Simulation summary

SnAlRe in P4/nmm / HSE06 / calculated E$_g$: 0.65 eV
pyrite-type SiN$_2$ / r2SCAN / mass per unit volume: 4.26 g/cm³ / energy relative to the most stable decomposition products: 375 meV/atom / cohesive energy (E$_{coh}$): 5.37 eV atom⁻¹